Simulation summary

NiCoLa2C (space group No. 123)
functional: r2SCAN meta-GGA
Vzz at the La nucleus: -32.7 ×10²¹ V/m²
lanthanum electric field gradient (EFG) asymmetry parameter: 0.15
La quadrupolar coupling constant CQ (absolute value): 163 MHz
position of the highest-frequency peak in the lanthanum NQR spectrum: 34.8 MHz
Vzz at the Co nucleus: -9.58 ×10²¹ V/m²
cobalt electric field gradient (EFG) asymmetry parameter: 0.00